Ru3Ni (space group Pmm2) by BLYP => cell volume V 55.28 Å³, number of formula units Z 1
PdHf2Sb3 (space group P-4m2) by PBEsol => volume of the conventional unit cell (Z = 1) 128.9 Å³
ZnHg2CdTe4 (space group P-4m2) by PBEsol => unit cell volume 261.5 Å³, number of formula units Z 1
TlHI2 (space group I4/mcm) by rVV10 => cell volume V 531.1 Å³, number of formula units Z 4
Nb3YO6 (space group P6_322) by PBE => cell volume 258.8 Å³, number of atoms in the cell 20, volume per atom 12.94 Å³
NbTaSb2 (space group Imm2) by MACE-MPA-0 (machine-learned potential) => volume of the conventional unit cell (8 atoms) 172.2 Å³, volume per atom 21.52 Å³
ZrGa2BaO6 (space group P4/mmm) by rSCAN => volume of the conventional unit cell 113.1 Å³, number of atoms in the cell 10
W2GeSiO8 (space group Imm2) by SevenNet-l3i5 (machine-learned potential) => cell volume 255.9 Å³, number of formula units Z 2